According to DFT-r2SCAN, MnAuZn6 (P4/mmm) has an electronic density of states N(EF) with SO coupling of 0.26 per eV per atom.

At the DFT-r2SCAN level, Ti2TaFe3 (#123) shows an E_f of -0.16 eV atom⁻¹.

At the DFT-HSE06 level, Mg on Si's site next to interstitial H in alpha-quartz SiO2 (P3221) (remark: the host may rearrange around Mg_Si–H_i(+2); the host may rearrange around Mg_Si(+1); a lower state of Mg_Si(+1) may be missing) shows an E_bind (p-type limit, EF = Ev, energy cost of separating the pair) of 1.07 eV.

According to DFT-HSE06, Zr2NbSb (P4/mmm) has a DOS within ~0.2 eV of EF of 0.403 states/eV per atom and an avg. Fermi velocity vF of 5.518 10⁵ m/s.

According to DFT-PBEsol, Ni8PdAu3 (#187) (remark: doubtful: two programs disagree under PBEsol) has a magnetization M of 0.33 μ_B/atom.

According to DFT-HSE06, Mg2Zn6S7Se (#156) has a calculated largest energy gap near the Fermi level of 2.831 eV and a calculated energy separation between the highest filled and lowest empty states of 2.831 eV.

According to r²SCAN+SOC, PdIn2 (#129) (remark: doubtful: it includes the strain energy of another functional's geometry) has an E_f of -0.31 eV atom⁻¹.

According to r²SCAN+U+rVV10, Cu2PuCl6 (P21/c) has an absolute difference between majority- and minority-spin VBM energies of 0.20 eV and an E_CBM(opposite spin) − E_CBM of 1.20 eV.

According to r²SCAN+rVV10 with HSE06 band edges, Ba4Sb2O(001) with a HfO2(010) [Pbca] overlayer has a valence band offset ΔEv (positive if lower in Ba4Sb2O) of -4.21 eV and a conduction band offset ΔEc (positive if lower in Ba4Sb2O) of 0.842 eV.

At the r²SCAN+rVV10 level, a film of Pb(111) on ζ-Fe2N-structured Mo2C(111) shows a W_sep of 2.02 J m⁻², a work of adhesion (capped at twice the metal surface energy) of 0.93 J m⁻², a Young–Dupré contact angle of 0 degrees and an interlayer distance at the interface of 1.69 angstrom.

According to DFT-r2SCAN, B2AsP(102) surface (#122) has an E_surf of 1.83 J m⁻².

At the DFT-r2SCAN level, LaRuSn(001) surface (#12) (d_slab = 19.9 Å) shows a mean NN distance of 2.574 angstrom, a film thickness (nucleus to nucleus) of 18.35 angstrom and a shortest interatomic distance of 2.395 angstrom.

At the DFT-r2SCAN level, LaAu4Zn2 (#139) shows an interband ε2 at 3 eV of 11 and an interband ε2 at 5 eV of 5.8.

According to DFT-PBEsol, Ta5Cr (#12) (uniaxial strain ∥ [001]: -1%) (remark: without LO-TO splitting) has a highest-frequency Γ mode without LO–TO splitting of 234 1/cm.

According to G0W0@r²SCAN (with r²SCAN's spin-orbit coupling added), Zn4TeSe3 (#215) has a calculated lowest direct G₀W₀ quasiparticle gap including SOC of 2.20 eV and a calculated ΔEg (direct minus fundamental, SOC-corrected G0W0) of 0.00 eV.

At the DFT-r2SCAN level, Co2IrSb6 (#162) shows a shear modulus of 58.0 GPa, a Young modulus of 147 GPa, a ν of 0.27, a density of 8.92 g/cc, a hydrostatic bulk modulus of 104 GPa and a universal anisotropy index A^U of 0.61.